Computed values

Formula & Space group & Method & Remark & Result \\
\hline
La2IrPdP2O2 & P-4m2 & r2SCAN meta-GGA & metallic, and in good metals electrons carry most of the heat & K/G 2.64; speed of sound (longitudinal) 4.41 km s⁻¹; shear sound velocity 2.21 km s⁻¹; average sound speed v$_{avg}$ 2.48 km s⁻¹; θ$_D$ 283 K; amorphous limit of the lattice thermal conductivity 0.72 W/m·K \\
Ta5B6 & Cmmm & Eliashberg theory (on r2SCAN's linear response, with PBEsol's spin-orbit correction) & - & Sommerfeld coefficient γ (r2SCAN, SOC-corrected where applicable) 8.20 mJ/(mol K²); r2SCAN superconducting critical temperature from the anisotropic Eliashberg equations with any spin–orbit coupling (SOC) correction applied 0.2 K; electron-phonon coupling constant 0.35; superconducting critical temperature T$_c$ from the isotropic Eliashberg equations 0.0 K; λ × mean-squared phonon energy from r2SCAN (SOC correction included, if any) 680 meV²; α²F-weighted log-average phonon energy from r2SCAN, including any correction for SOC 29.9 meV \\